Simulation summary

crystal & space group & theory & result \\
\hline
SrZnIn & P-6m2 & r2SCAN & interband ε_2 at 3 eV 9.1; interband ε_2 at 5 eV 4.1 \\
SbTe3 & P4/mmm, tetragonal & r²SCAN+rVV10 & interband ε_2 at 3 eV 1.6; interband ε_2 at 5 eV 0.45 \\
La6Mg2ON & Fm-3m & r²SCAN+rVV10 & interband ε_2 at 0.5 eV 28; interband ε_2 at 0.75 eV 23; interband ε_2 at 1 eV 17; interband ε_2 at 1.25 eV 19; interband ε_2 at 1.5 eV 21; interband ε_2 at 2 eV 18 \\
Ba2Au6Ga & P-3m1, trigonal & r2SCAN & interband ε_2 at 0.5 eV 47; interband ε_2 at 0.75 eV 39; interband ε_2 at 1 eV 30; interband ε_2 at 1.25 eV 26; interband ε_2 at 1.5 eV 20; interband ε_2 at 2 eV 18 \\
AuSc4SeS2 & P2/m, monoclinic & r2SCAN & interband ε_2 at 0.5 eV 41; interband ε_2 at 0.75 eV 31; interband ε_2 at 1 eV 29; interband ε_2 at 1.25 eV 20; interband ε_2 at 1.5 eV 16; interband ε_2 at 2 eV 13 \\
Zr2ZnIn3 & Cmmm, orthorhombic & r2SCAN & interband ε_2 at 3 eV 18; interband ε_2 at 5 eV 11 \\
PtRh5Te8 & F-43m, cubic & r2SCAN & interband ε_2 at 0.5 eV 67; interband ε_2 at 0.75 eV 35; interband ε_2 at 1 eV 19; interband ε_2 at 1.25 eV 22; interband ε_2 at 1.5 eV 18; interband ε_2 at 2 eV 20 \\
Ba2Eu2Sb2O & I4/mmm & r²SCAN+rVV10 & interband ε_2 at 3 eV 6.8; interband ε_2 at 5 eV 8.1 \\
LaAu2Ge2 & P4/nmm, tetragonal & r2SCAN & interband ε_2 at 3 eV 13; interband ε_2 at 5 eV 6.9 \\
Zr2Ir3In2 & R-3m & r2SCAN & interband ε_2 at 0.5 eV 21; interband ε_2 at 0.75 eV 26; interband ε_2 at 1 eV 30; interband ε_2 at 1.25 eV 23; interband ε_2 at 1.5 eV 18; interband ε_2 at 2 eV 18 \\
SrGaF6 & Fm-3m, cubic & r2SCAN & interband ε_2 at 0.5 eV 7.7; interband ε_2 at 0.75 eV 1.1; interband ε_2 at 1 eV 0.09; interband ε_2 at 1.25 eV 0.00; interband ε_2 at 1.5 eV 0.00; interband ε_2 at 2 eV 0.00 \\
Pd9Ag2Sb & P4/mmm & r2SCAN & interband ε_2 at 0.5 eV 176; interband ε_2 at 0.75 eV 80; interband ε_2 at 1 eV 48; interband ε_2 at 1.25 eV 32; interband ε_2 at 1.5 eV 27; interband ε_2 at 2 eV 18 \\
Ag2Au9Zn4 & P-3m1 & r2SCAN & interband ε_2 at 0.5 eV 96; interband ε_2 at 0.75 eV 48; interband ε_2 at 1 eV 26; interband ε_2 at 1.25 eV 17; interband ε_2 at 1.5 eV 16; interband ε_2 at 2 eV 8.2 \\
ScMgRh4 & F-43m & r2SCAN & interband ε_2 at 0.5 eV 73; interband ε_2 at 0.75 eV 77; interband ε_2 at 1 eV 72; interband ε_2 at 1.25 eV 45; interband ε_2 at 1.5 eV 44; interband ε_2 at 2 eV 29 \\
Ca2InSi & Amm2, orthorhombic & r2SCAN & interband ε_2 at 0.5 eV 1.8; interband ε_2 at 0.75 eV 3.5; interband ε_2 at 1 eV 8.8; interband ε_2 at 1.25 eV 7.8; interband ε_2 at 1.5 eV 12; interband ε_2 at 2 eV 20 \\
Pd3Pt2Cu3 & Immm, orthorhombic & r2SCAN & interband ε_2 at 0.5 eV 100; interband ε_2 at 0.75 eV 63; interband ε_2 at 1 eV 47; interband ε_2 at 1.25 eV 42; interband ε_2 at 1.5 eV 33; interband ε_2 at 2 eV 19 \\
Sr2PdH6 & I4/mmm, tetragonal & r2SCAN & interband ε_2 at 0.5 eV 1.8; interband ε_2 at 0.75 eV 4.0; interband ε_2 at 1 eV 5.1; interband ε_2 at 1.25 eV 3.6; interband ε_2 at 1.5 eV 1.4; interband ε_2 at 2 eV 0.40 \\
Ca3Au8In & R3m, rhombohedral & r2SCAN & interband ε_2 at 0.5 eV 141; interband ε_2 at 0.75 eV 70; interband ε_2 at 1 eV 41; interband ε_2 at 1.25 eV 30; interband ε_2 at 1.5 eV 18; interband ε_2 at 2 eV 9.6 \\
GaZrS & P4/nmm, tetragonal & r2SCAN & interband ε_2 at 3 eV 11; interband ε_2 at 5 eV 8.5 \\
WCo2RuP4 & P-6m2, hexagonal & r2SCAN & interband ε_2 at 3 eV 13; interband ε_2 at 5 eV 12 \\
SrCa5Cd4 & P4/mmm, tetragonal & r2SCAN & interband ε_2 at 0.5 eV 52; interband ε_2 at 0.75 eV 17; interband ε_2 at 1 eV 8.9; interband ε_2 at 1.25 eV 7.5; interband ε_2 at 1.5 eV 8.6; interband ε_2 at 2 eV 6.2 \\
Ac4AgO7 & C2/m, monoclinic & r2SCAN & interband ε_2 at 0.5 eV 0.00; interband ε_2 at 0.75 eV 0.00; interband ε_2 at 1 eV 0.00; interband ε_2 at 1.25 eV 0.00; interband ε_2 at 1.5 eV 0.10; interband ε_2 at 2 eV 0.44 \\
Sn4Sb2AsSe & Fmm2, orthorhombic & r²SCAN+rVV10 & interband ε_2 at 3 eV 14; interband ε_2 at 5 eV 3.9 \\
Zn6Ga8Sn & R-3, rhombohedral & r2SCAN & interband ε_2 at 0.5 eV 244; interband ε_2 at 0.75 eV 146; interband ε_2 at 1 eV 88; interband ε_2 at 1.25 eV 63; interband ε_2 at 1.5 eV 49; interband ε_2 at 2 eV 29 \\
Nb3C2 & R-3c, rhombohedral & r2SCAN & interband ε_2 at 3 eV 15; interband ε_2 at 5 eV 11 \\
Pd8PtAl2 & C2/m, monoclinic & r2SCAN & interband ε_2 at 3 eV 10; interband ε_2 at 5 eV 4.9 \\
Mg2Pt9Ga & P4/mmm, tetragonal & r2SCAN & interband ε_2 at 3 eV 14; interband ε_2 at 5 eV 6.1 \\
PdPt5Zn6 & P2/m, monoclinic & r2SCAN & interband ε_2 at 0.5 eV 22; interband ε_2 at 0.75 eV 15; interband ε_2 at 1 eV 15; interband ε_2 at 1.25 eV 13; interband ε_2 at 1.5 eV 14; interband ε_2 at 2 eV 14 \\
Sr2Rh2Br & P6_3/mmc, hexagonal & r²SCAN+rVV10 & interband ε_2 at 3 eV 7.1; interband ε_2 at 5 eV 3.7 \\
AgAu2Zn & Imm2 & r2SCAN & interband ε_2 at 3 eV 6.8; interband ε_2 at 5 eV 4.2 \\
Nb3Ru4Ga & R-3m, rhombohedral & r2SCAN & interband ε_2 at 3 eV 31; interband ε_2 at 5 eV 15 \\
La3Ag2Zn7 & R-3m & r2SCAN & interband ε_2 at 3 eV 8.3; interband ε_2 at 5 eV 8.4 \\